First-principles data

According to dielectric-dependent PBE0, amorphous P0.8Hf0.2O2.4 on InSb (remark: a learned potential made the glass; this method failed its lab check) has a theoretical insulator gap of 9.094 eV.

According to r²SCAN shifted to the HSE06 gap, triclinic Ir3MgLa5O16 (No. 2) has a refractive index at 589 nm (at 43° from c) of 1.67, a refractive index at 589 nm (at 44° from b) of 2.25 and a refractive index at 589 nm (at 45° from a) of 2.28.

According to r²SCAN+U, monoclinic PuAgF5 (No. 15) has a sizes of spin moments (with spin-orbit coupling, Pu) of 3.33 μB and a net spin moment (with spin-orbit coupling) of 3.84 μB per formula unit.

At the DFT (r2SCAN) level, KNa2CuF6 (P21/c) shows a hole mass (along b) of 5.6 m_e, a hole mass (along a) of 7.5 m_e and a hole mass (normal to the ab plane) of 36 m_e.

According to DFT (r2SCAN), ZrTiPt2Sn2 (Pm) has an energy above hull of 12 meV/atom, a cohesive energy of 5.74 eV/atom, a density of 10.25 g/cm³ and a formation energy with spin-orbit coupling of -1.028 eV/atom.

At the DFT (r2SCAN) level, triclinic Zr2ON2 (No. 1) shows a gap slope with pressure of -3.6 meV/GPa, a theoretical gap slope with log volume of 0.77 eV, a theoretical least direct gap slope with log volume of 0.35 eV and a hydrostatic bulk modulus of 212 GPa.

According to PET-OMat-S (machine-learned potential), tetragonal MnPdHf (No. 107) (remark: not the ground state) has a volume of 16.7 Å³/atom.

According to r²SCAN+U, rhombohedral GaFeBi2O6 (No. 146) has a volume of 12.4 Å³/atom.

At the r²SCAN+rVV10 level, Ta2RhSe6 (C2/m) shows a volume of 21.9 Å³/atom.

According to r²SCAN+U, MnRhO4 (I41md) has a net moment of 0.33 μB/atom.

According to DFT (r2SCAN), Fe4Pd4Pt (I4/mmm) has a states at the Fermi level per eV per atom of its element (Fe 3d) of 1.07, a states at the Fermi level per eV per atom of its element (Pd 4d) of 0.29 and a states at the Fermi level per eV per atom of its element (Pt 5d) of 0.38.

According to DFT (r2SCAN), cubic AuMgSb (No. 216) has a shear modulus of 28 GPa and a Young's modulus of 76 GPa.